Computed values

| formula | symmetry | functional | result |
|---|---|---|---|
| Mn2RhGe | P4/mmm | PET-OMat-S (machine-learned potential) | unit-cell volume 52.97 Å³; number of atoms in the cell 4; volume per atom 13.24 Å³ |
| VZn5 | Cmmm | PET-OMat-S (machine-learned potential) | unit-cell volume 171.9 Å³; number of atoms in the cell 12 |
| Sn5C4O | R-3m | SOGGA | unit-cell volume (hexagonal axes) 409.4 Å³; number of atoms in the cell 30 |
| Zr4GaSnN2 | P-6m2 | r2SCAN+SOC | unit-cell volume 133.4 Å³; number of formula units Z 1 |
| C4H6Te4 | P2_1/c | rVV10 | unit-cell volume 439.6 Å³; number of formula units Z 2 |
| HfBe2 | P6/mmm | r2SCAN+rVV10 | unit-cell volume 38.97 Å³; number of formula units Z 1 |
| HfPtS4 | P-3m1 | SevenNet-0+D3(BJ) (machine-learned potential) | unit-cell volume 115.5 Å³; number of atoms in the cell 6; volume per atom 19.25 Å³ |
| K2CuAuCl6 | C2/m | r2SCAN+rVV10 | unit-cell volume (20 atoms) 519.0 Å³ |
| SrMg5Pd2 | Immm | r2SCAN | unit-cell volume 366.0 Å³; number of atoms in the cell 16 |
| Rh2ZnIn | P4/mmm | HSE06 | unit-cell volume (4 atoms) 59.34 Å³ |
| Ta2SbVO10 | Pm | LDA | unit-cell volume (14 atoms) 160.9 Å³ |
| La6Pb3N2 | I4/mmm | r2SCAN | unit-cell volume (22 atoms) 669.0 Å³; volume per atom 30.41 Å³ |
| YbBi2O4Br | P4/mmm | r2SCAN | unit-cell volume (8 atoms) 137.2 Å³ |
| Hg3SSeTe | Cm | PBEsol | unit-cell volume (12 atoms) 352.3 Å³; volume per atom 29.36 Å³ |
| Na5LiB2P4 | P-1 | r2SCAN+rVV10 | unit-cell volume 514.3 Å³; number of formula units Z 2 |
| AgTa(PO4)2 | C2/m | r2SCAN | unit-cell volume 364.1 Å³; number of formula units Z 2 |
| Y2MgCo5Ni4 | Cm | r2SCAN | unit-cell volume 333.8 Å³; number of atoms in the cell 24; volume per atom 13.91 Å³ |
| Ni9PbGe2 | P-3m1 | PET-OMat-S (machine-learned potential) | unit-cell volume 146.0 Å³; number of formula units Z 1; volume per atom 12.17 Å³ |
| rock salt potassium bromide | - | r2SCANh | unit-cell volume 288.7 Å³; number of atoms in the cell 8 |
| Bi2MnTiO6 | P1 | r2SCAN+U | unit-cell volume 291.4 Å³; number of atoms in the cell 20 |
| PtSi2 | Pnnm | r2SCAN | unit-cell volume (Z = 2) 95.83 Å³; volume per atom 15.97 Å³ |
| Ce2O2Cl5 | Cmmm | PBEsol | unit-cell volume 471.2 Å³; number of atoms in the cell 18; volume per atom 26.18 Å³ |
| C9H11Cu2N15 | P-1 | r2SCAN+rVV10 | unit-cell volume 766.6 Å³; number of atoms in the cell 74 |
| TiSiC2 | Cm | PBEsol | unit-cell volume 278.5 Å³; number of atoms in the cell 24; volume per atom 11.61 Å³ |
| LuCuS2 | P3m1 | HSE06 | unit-cell volume 79.61 Å³; number of atoms in the cell 4 |
| K3OBr | P4/mbm | SevenNet-0 (machine-learned potential) | unit-cell volume (Z = 2) 294.7 Å³; volume per atom 29.47 Å³ |
| SiBr4 | P-43m | LDA | unit-cell volume 155.6 Å³; number of atoms in the cell 5 |
| Sc5AlN6 | P31m | PBE | unit-cell volume 156.4 Å³; number of formula units Z 1 |
| Mg2NbN3 | Cmcm | PET-MAD-S 1.6 (machine-learned potential) | unit-cell volume 294.9 Å³; number of atoms in the cell 24 |
| BaFe2Si2O8 | P321 | r2SCAN+U | unit-cell volume 203.1 Å³; number of atoms in the cell 13; volume per atom 15.62 Å³ |
| scandium orthotantalate | I4_1md | PBEsol | unit-cell volume (Z = 4) 283.8 Å³ |
| SrCaAu2In2 | P-3m1 | r2SCAN | unit-cell volume 154.6 Å³; number of atoms in the cell 6 |